First-principles data

| formula | method | remark | result |
|---|---|---|---|
| Fm3̄m calcium fluoride (111) covered by C2/c protactinium pentachloride (111̄) | r2SCAN+rVV10 | - | work of separation 0.338 J/m²; minimum interfacial distance 2.22 angstrom; interfacial dipole 1.62 eV |
| Pm-3m SrTiO3(110) on P-4m2 CdZnTe2(100) [zincblende (110)] | r2SCAN+rVV10 | - | work of separation 0.410 J/m²; minimum interfacial distance 1.93 angstrom; interfacial dipole -0.580 eV |
| P4/mmm TaRu(110) covered by I4/m Ti₄O₅(100) | r2SCAN+rVV10 | - | work of separation 3.84 J/m²; minimum interfacial distance 2.09 angstrom; CPD -2.18 eV |
| I4/mmm In(001) on P63mc AlN(11-20) | r2SCAN+rVV10 | this method failed a lab check: work of separation | work of separation 1.05 J/m² |
| P21/m PbTi3O7(101) on R-3m RbYS2(11-20) | r2SCAN+rVV10 | - | work of separation 0.829 J/m²; minimum interfacial distance 2.24 angstrom; interfacial dipole 0.670 eV |
| F4̄3m indium arsenide (111)A covered by Fm3̄m gold(111) | r2SCAN+rVV10 | this method failed a lab check: work of separation | work of separation 1.37 J/m² |
| Pca2₁ cobalt sulfarsenide (010) covered by Pm3̄m potassium magnesium fluoride (100) | r2SCAN+rVV10 | - | work of separation 0.496 J/m²; minimum interfacial distance 2.72 angstrom; interfacial dipole 0.544 eV |
| Cmcm Sr3Sn2O7(100) on F-43m GaAs(100) | r2SCAN+rVV10 | - | work of separation 1.06 J/m²; minimum interfacial distance 1.92 angstrom; interfacial dipole -2.72 eV |
| P4̄m2 AlGaAs₂(100) [zincblende (110)] covered by Pmmn copper monotelluride (001) | r2SCAN+rVV10 | this method failed a lab check: work of separation | work of separation 0.277 J/m² |